DFT results

* Cs2CeO3 [Cmc2_1]: r²SCAN theoretical band gap E_g 2.58 eV